Computed values

At the HSE06 + SOC level, Al2SiTe [I-42d] shows a σ$_{aa}$/τ at zero doping and T = 900 K of 0.0012 ×10¹⁸ per Ω m s and a conductivity-to-relaxation-time ratio (undoped, c direction, 900 K) of 0.00075 ×10¹⁸ per Ω m s. At the r2SCAN+rVV10 level, Fd-3m LaRu2(111) on R-3m Ti5Al2C3(0001) shows a work of separation W$_{sep}$ of 3.00 J/m^2, a d$_{min}$ (film–substrate) of 2.56 Å and a ΔΦ (LaRu$_2$ relative to Ti$_5$Al$_2$C$_3$) of -2.05 eV. At the DFT-r2SCAN level, MnIrSi [No. 62] shows a Mn-3d N(E$_F$) per eV per Mn atom of 0.056, an Ir-5d N(E$_F$) per eV per Ir atom of 0.042 and a Si-3p N(E$_F$) per eV per Si atom of 0.031. According to r2SCAN+U+rVV10, KNaFe$_2$Cl$_8$ [No. 12] has a calculated smallest direct band-gap energy E$_g$,dir of 2.80 eV.